First-principles data

Crystal, Space group, Case, Method, Remark, Result
GaAl2As3, Cc, electrons, r²SCAN + SOC, -, highest power factor normalised by the relaxation time at 300 K 15 ×10¹⁰ W/(m K² s); highest power factor normalised by the relaxation time at 600 K 49 ×10¹⁰ W/(m K² s); highest power factor normalised by the relaxation time at 900 K 92 ×10¹⁰ W/(m K² s)
Hf2NbSe6, C2/m, -, r²SCAN+rVV10, -, Hf-site Vzz -8.57 ×10²¹ V/m²; Hf-site field-gradient asymmetry parameter 0.37; Hf NQCC (absolute value) 698 MHz; highest zero-field quadrupole resonance frequency of the Hf nuclei 148 MHz; Nb-site Vzz -6.08 ×10²¹ V/m²; Nb-site field-gradient asymmetry parameter 0.61
beta-Si3N4, -, "Ge_Si center, defect formation energy minimized over growth conditions", r²SCAN with HSE06 band edges, -, ΔEf(q = 0) with the Fermi energy at the VBM 1.20 eV; ΔEf(q = -1) with the Fermi energy at the VBM 6.75 eV; ΔEf(q = -2) with the Fermi energy at the VBM 10.54 eV
BeTe(110)/ZnSnP2(110) junction, -, -, HSE, not checked against measurements, valence band lineup (film measured from the substrate) 0.19 eV; conduction band lineup (film measured from the substrate) 0.85 eV
K2SnSeS, P21/m, -, r²SCAN+rVV10, -, energy above the convex hull 86 meV atom⁻¹; atomisation energy per atom 3.25 eV/atom; theoretical density 3.11 g/cm³; formation energy with SOC -1.031 eV/atom
Na3LaY2Se6, C2/m, -, r²SCAN+rVV10, -, La-site Vzz 3.73 ×10²¹ V/m²; La-site field-gradient asymmetry parameter 0.12; La NQCC (absolute value) 18.6 MHz; highest zero-field quadrupole resonance frequency of the La nuclei 3.97 MHz; Y-site Vzz 0.67 ×10²¹ V/m²; Y-site field-gradient asymmetry parameter 0.22
melt-quenched amorphous (Ta2O5)0.587(TiO2)0.413, -, -, r²SCAN+rVV10, a learned potential made the glass, density (d) 6.852 g/cm³; elastic modulus 98.319 GPa; mean number of nearest neighbours around a cation 5.648; avg. bond length 1.952 Å; formation energy E_f -3.086 eV/atom
Ba4MnTa3O12, Im-3m, -, HSE, -, computed single-spin-channel band gap 2.62 eV
Zn2CoWO6, R3, -, r²SCAN+U, -, per-atom electron population of the occupied O(2p) states 5.1; O 2p-band center vs. VBM (occupied states) -3.36 eV
CsKBrI, R3m, -, r²SCAN, -, "lowest zone-center optical phonon frequency (negative if imaginary) 53.69 1/cm; one-third of the trace of the high-frequency dielectric tensor 2.596; n_avg (long-wavelength limit, mean over directions) 1.611; birefringence (ne − no) 0.006"
Fr3CuAg2As2, C2/m, -, HSE, -, mean distance d_avg of the 3 nearest atoms from the As site 2.481 Å
FrMgInF6, Imma, -, r²SCAN shifted to the HSE06 gap, -, direct absorption onset at α = 1 μm⁻¹ 7.10 eV; computed excess of the optical onset over the energy gap 0.30 eV; direct absorption onset at α = 10 μm⁻¹ 8.28 eV; optical absorption coefficient for vertical transitions at a wavelength of 589 nm 0.00 per μm; theoretical maximum power conversion efficiency of a 0.5 μm thick solar cell from direct absorption 0.0 %
C12H11CuIN3S2, P-1, -, r²SCAN+rVV10 shifted to the HSE06 gap, -, direct absorption onset at α = 1 μm⁻¹ 2.79 eV; computed excess of the optical onset over the energy gap 0.02 eV; direct absorption onset at α = 10 μm⁻¹ 3.52 eV; optical absorption coefficient for vertical transitions at a wavelength of 589 nm 0.00 per μm; theoretical maximum power conversion efficiency of a 0.5 μm thick solar cell from direct absorption 6.6 %
HfAuIn, F-43m, -, GGA-PBEsol, -, hole eff. mass (directional harmonic avg.) 0.534 m_0
ScPd5Cu2, Pbam, -, r²SCAN, -, per-atom electron population of the occupied Sc(3d) states 1.7; centroid of the occupied Sc 3d PDOS (EF = 0) -3.02 eV; per-atom electron population of the occupied Pd(4d) states 9.4; centroid of the occupied Pd 4d PDOS (EF = 0) -2.85 eV; per-atom electron population of the occupied Cu(3d) states 9.8; centroid of the occupied Cu 3d PDOS (EF = 0) -2.39 eV
C12H32Br2NiO4S6, P-1, -, r²SCAN+rVV10, -, Br NQCC (absolute value) 34.5 MHz; highest zero-field quadrupole resonance frequency of the Br nuclei 18.4 MHz
La2MnIr3Si4, P-4m2, -, r²SCAN, -, volume 18 Å³/atom
CdIn4P4S, R3m, "temperature: 300, grain: 20, mass of: Cd, mass: 24.0", "Boltzmann equation in r²SCAN+rVV10, with Cd's mass set to 24", -, "direction-averaged κL (20 nm grains, 300 K, r²SCAN phonon BTE, one element's mass changed) 3.56 W m⁻¹ K⁻¹"
Sr2Au4Sn3Ge, P-4m2, -, r²SCAN, -, computed fundamental gap including spin–orbit effects 0.00 eV
B1 RbH, -, -, HSE, -, ion-clamped dielectric constant 2.65; RI 1.63; n_max − n_min 0.000; optical reflectivity at photon energies below Eg 0.057; αe 4.45 Å³ per formula unit
Ba2GaAgO4, P4/mmm, -, SevenNet-0 (machine-learned potential), -, K0 70 GPa
Hf2TiInB, P4/mmm, -, r²SCAN, -, absolute local spin moment on Ti including SOC 0.50 μ_B
PbSi3CGe3, Amm2, -, r²SCAN, -, lowest zone-center optical phonon frequency (negative if imaginary) 52.37 1/cm
Ti5Al, P-62m, -, r²SCAN, -, imaginary dielectric function ε2 (interband only) at 3 eV 15; imaginary dielectric function ε2 (interband only) at 5 eV 5.5
RbPrSe2(10-14) grown on InSb(110), -, -, r²SCAN+rVV10, -, interfacial work of separation 0.384 J m-2; shortest nearest-neighbor distance across the interface 2.80 Å; interfacial dipole energy -0.893 eV
Cu5Sc5O13, P1, -, r²SCAN, -, electron DOS effective mass 3.8 m_0; Nc at 300 K 1.9e+20 cm^-3; E(next same-spin CB) − E(lowest CB) 0.06 eV; E_CBM(opposite spin) − E_CBM 0.10 eV; effective mass (holes) 3.1 m_0; DOS effective mass m*_DOS (holes) 1.8 m_0
La2BiN, P4/nmm, -, r²SCAN+rVV10, -, reflectance at 450 nm 37 %; reflectance at 550 nm 37 %; reflectance at 633 nm 36 %; reflectance at 650 nm 36 %
HgGa2Br8, C2/m, -, r²SCAN+rVV10 shifted to the HSE06 gap, -, "n (E ∥ b, λ = 589 nm) 1.97; refractive index for 589 nm light polarised at an angle of 43° to the a-axis 2.04; index of refraction at 589 nm for light polarized 40° from the c-axis 2.07"
NaH3N3C3O3Cl, R3m, -, GGA-PBEsol, without LO-TO splitting, top zone-centre optical mode 3120 1/cm
Sr2ZrO2S2, I4/mmm, -, r²SCAN shifted to the HSE06 gap, -, direct absorption onset at α = 1 μm⁻¹ 3.50 eV; computed excess of the optical onset over the energy gap 0.00 eV; direct absorption onset at α = 10 μm⁻¹ 3.95 eV; optical absorption coefficient for vertical transitions at a wavelength of 589 nm 0.00 per μm; theoretical maximum power conversion efficiency of a 0.5 μm thick solar cell from direct absorption 1.2 %
RuCuAl2, R3m, -, AM05, -, DOS within ~0.2 eV of EF 0.524 states/eV per atom; orientationally averaged unscreened plasma frequency 5.414 eV; Drude plasma frequency for light polarized in the basal plane 4.917 eV; c-axis Drude plasma frequency 6.291 eV; ρ × λ (directional average) 9.812 10⁻¹⁶ Ω m²; in-plane ρλ product 10.92 10⁻¹⁶ Ω m²
YNiRuGe2, I-4m2, -, r²SCAN, -, elastic constant C11 217 GPa; elastic constant C12 101 GPa; elastic constant C13 103 GPa; elastic constant C33 211 GPa; elastic constant C44 79.0 GPa; elastic constant C66 95.6 GPa